{"formula": "orthorhombic Cr2ZrN3", "sg": "Immm", "xc": "SevenNet-l3i5 (machine-learned potential)", "unit cell volume (12 atoms) [Å³]": 121.0, "volume per atom [Å³]": 10.08}
{"formula": "cubic AlIrRuTi", "sg": "F-43m", "xc": "DFT-LDA", "unit cell volume (16 atoms) [Å³]": 215.2}
{"formula": "InGeP", "sg": "R3m", "xc": "r2SCAN meta-GGA", "unit cell volume (hexagonal axes, Z = 3) [Å³]": 208.9}
{"formula": "SbAgSn2In2", "sg": "P-6m2", "xc": "DFT (PBE)", "unit cell volume (Z = 1) [Å³]": 156.1}
{"formula": "tetragonal MgNaF3", "sg": "I4/mcm", "xc": "r2SCAN meta-GGA", "unit cell volume (Z = 4) [Å³]": 226.8}
{"formula": "tetragonal Zn2SbBr", "sg": "I-42d", "xc": "r2SCAN+rVV10", "unit cell volume [Å³]": 444.6, "number of atoms in the cell": 16}
{"formula": "NbPd15Zn4", "sg": "P4/mmm", "xc": "r2SCAN meta-GGA", "unit cell volume (Z = 1) [Å³]": 293.8}
{"formula": "tetragonal ZnCa2N2", "sg": "I4/mmm", "xc": "DFT (PBEsol)", "unit cell volume (Z = 2) [Å³]": 157.0}
{"formula": "trigonal FeC6Si2N6", "sg": "P-3m1", "xc": "rev-vdW-DF2", "unit cell volume (Z = 1) [Å³]": 230.6, "volume per atom [Å³]": 15.37}
{"formula": "zinc-blende GaP", "sg": "F-43m", "xc": "PET-OMAD-S (machine-learned potential)", "unit cell volume (Z = 4) [Å³]": 160.8}
{"formula": "rhombohedral Sn3Bi2As6", "sg": "R3m", "xc": "DFT (PBEsol)", "unit cell volume (hexagonal axes) [Å³]": 813.0, "number of formula units Z": 3}
{"formula": "orthorhombic GaAg3", "sg": "Pmmn", "xc": "r2SCAN meta-GGA", "unit cell volume [Å³]": 135.3, "number of atoms in the cell": 8}
{"formula": "Co5Al5Ga", "sg": "Imm2", "xc": "DFT (PBEsol)", "unit cell volume (Z = 2) [Å³]": 266.2}
{"formula": "Mn6ZnSn6", "sg": "P6/mmm", "xc": "DFT (PBE)", "unit cell volume [Å³]": 232.7, "number of atoms in the cell": 13}
{"formula": "triclinic TiCa4N4", "sg": "P-1", "xc": "r2SCAN meta-GGA", "unit cell volume [Å³]": 282.1, "number of formula units Z": 2, "volume per atom [Å³]": 15.67}
{"formula": "tetragonal PtSr2H4", "sg": "I4/mmm", "xc": "mBEEF", "unit cell volume [Å³]": 214.0, "number of atoms in the cell": 14}
{"formula": "YNi7O12", "sg": "Im-3", "xc": "r2SCAN+U", "unit cell volume (40 atoms) [Å³]": 371.6}
{"formula": "Ti2CSn MAX phase", "sg": "P6_3/mmc", "xc": "r2SCAN meta-GGA", "unit cell volume (8 atoms) [Å³]": 119.1}
{"formula": "LiCdBN2", "sg": "I-4m2", "xc": "r2SCAN meta-GGA", "unit cell volume (Z = 2) [Å³]": 147.4}
{"formula": "tetragonal ZnS3", "sg": "P-42_1m", "xc": "r2SCAN meta-GGA", "unit cell volume [Å³]": 208.6, "number of formula units Z": 2, "volume per atom [Å³]": 26.07}
{"formula": "tetragonal CoLaGe3", "sg": "I4mm", "xc": "PET-OMat-S (machine-learned potential)", "unit cell volume (Z = 2) [Å³]": 189.5}
{"formula": "hexagonal Ba3PN", "sg": "P6_3/mmc", "xc": "r2SCAN+rVV10", "unit cell volume (Z = 2) [Å³]": 289.0, "volume per atom [Å³]": 28.90}
{"formula": "ZrTa3WC5", "sg": "Cm", "xc": "DFT (PBEsol)", "unit cell volume (20 atoms) [Å³]": 222.1}
{"formula": "trigonal Ti2NaO3", "sg": "P-3m1", "xc": "DFT (PBE)", "unit cell volume (Z = 1) [Å³]": 63.20, "volume per atom [Å³]": 10.53}
{"formula": "rhombohedral PtMg2Ba", "sg": "R3m", "xc": "DFT (PBEsol)", "unit cell volume (hexagonal axes, Z = 3) [Å³]": 327.6, "volume per atom [Å³]": 27.30}
{"formula": "Pb2CdO2I2", "sg": "C2/m", "xc": "rVV10", "unit cell volume [Å³]": 368.6, "number of atoms in the cell": 14, "volume per atom [Å³]": 26.33}
{"formula": "FeRuIrGa", "sg": "F-43m", "xc": "r2SCAN meta-GGA", "unit cell volume (16 atoms) [Å³]": 214.9}
{"formula": "cubic MgPt4Ba", "sg": "F-43m", "xc": "DFT-LDA", "unit cell volume (24 atoms) [Å³]": 444.2, "volume per atom [Å³]": 18.51}
{"formula": "trigonal MnAs2O6", "sg": "P-31m", "xc": "RPBE", "unit cell volume [Å³]": 102.3, "number of atoms in the cell": 9}
{"formula": "Ta5Nb4", "sg": "Fmmm", "xc": "HSE06 hybrid DFT", "unit cell volume (36 atoms) [Å³]": 647.6}
{"formula": "MgGeO3", "sg": "C2/m", "xc": "DFT (PBE)", "unit cell volume [Å³]": 213.8, "number of atoms in the cell": 20, "volume per atom [Å³]": 10.69}
{"formula": "rhombohedral Bi2Au3Na2Cs", "sg": "R-3m", "xc": "r2SCAN meta-GGA", "unit cell volume (hexagonal axes) [Å³]": 739.3, "number of formula units Z": 3}